Computed values

With the study of a defect (r2SCAN, against HSE06's band edges, with one trapped carrier's self-interaction removed), we obtain for a Li dopant on a Mg site in rhombohedral magnesium mercury oxide (MgHgO2) (R-3m) a defect formation energy (DFE) with EF at the center of the band gap, under defect-favoring growth conditions of 1.49 eV.

With PBEsol, we obtain for tetragonal SrTh2N2F4 (I4/mmm) (temperature: 300) a τ_4ph⁻¹/τ_tot⁻¹ of heat-carrying modes (300 K, BTE, PBEsol) of 8 % and a PBEsol BTE phonon MFP at 50% thermal conductivity accumulation at 300 K of 17.6 nm.

Calculations on a two-dimensional crystal of orthorhombic tungsten molybdenum telluride (WMoTe4) (Pmma) (2 monolayers) with HSE06@PBE yield a calculated bandgap energy of 1.39 eV.

With PBE, we obtain for α-Fe2O3 (R-3c) a calculated density of 5.28 g/cm³, a decomposition energy (negative if stable) of -22 meV atom⁻¹ and an atomization energy per atom of 5.12 eV per atom. In the lab, Fe2O3 (R-3c) shows a density of 5.24 g/cm³ (α, mineral) and a cohesive energy of 5.04 eV per atom (heats of formation).